zircon-type VLuO4 [I41/amd] was studied in optB88-vdW, where its unit-cell volume (24 atoms) equals 311.3 Å³. SrLa2TeO7 [Cmcm] was studied in HSE06, where its unit cell volume (Z = 4) equals 673.2 Å³. Within r2SCAN, ZrHfO4 [I41md] is found to have a cell volume of 305.0 Å³ and a number of atoms in the cell of 24. SnAg3 [I4/mmm] was studied in PBEsol, where its cell volume V (Z = 2) equals 145.6 Å³ and its volume per atom equals 18.20 Å³. Within PBEsol, BeRu3Ti4 [Im-3m] is found to have a cell volume (16 atoms) of 221.4 Å³. Within PBEsol0+SOC, Zr2Na4Se3S3 [Cm] is found to have a conventional cell volume of 552.2 Å³ and a number of atoms in the cell of 24. Within r2SCAN+U, BaLaMnF7 [P212121] is found to have a conventional cell volume (40 atoms) of 586.0 Å³. RuCoSi4 [Pmmn] was studied in r2SCAN, where its unit cell volume equals 163.3 Å³, its number of atoms in the cell equals 12 and its volume per atom equals 13.61 Å³. Within PBEsol+U, Hf2N2O [I4/mmm] is found to have a conventional cell volume (Z = 2) of 171.0 Å³ and a volume per atom of 17.10 Å³. V3TiO8 [Pmm2] was studied in PBE (remark: doubtful: the cells may differ in a second way, such as a distortion that only some of them made, so their differences needn't come from the stated change), where its volume of the unit cell (24 atoms) equals 244.2 Å³. α-SnO [P4/nmm] was studied in LDA, where its unit cell volume equals 65.17 Å³, its number of atoms in the cell equals 4 and its volume per atom equals 16.29 Å³. Al2S2Te [I41md] was studied in PBEsol, where its unit cell volume equals 498.0 Å³, its number of formula units Z equals 4 and its volume per atom equals 24.90 Å³. Within HSE06+D3, Sb2AsS2 [C2/m] is found to have a conventional cell volume of 450.0 Å³, a number of atoms in the cell of 20 and a volume per atom of 22.50 Å³. Within GFN1-xTB (tight binding), BC8 Ge is found to have a volume of the unit cell of 361.0 Å³ and a number of atoms in the cell of 16. Within LDA, CdCl2-type NiCl2 is found to have a cell volume V (hexagonal axes) of 160.0 Å³ and a number of formula units Z of 3. Ti2Co3Cu2 [R3m] was studied in SevenNet-l3i5 (machine-learned potential), where its volume of the conventional unit cell (hexagonal axes, 21 atoms) equals 264.8 Å³.